We ran r2SCAN+rVV10 on BaSr2Zn2Si2 [R-3m] and found that its magnetic moment is 0.26 μB per formula unit.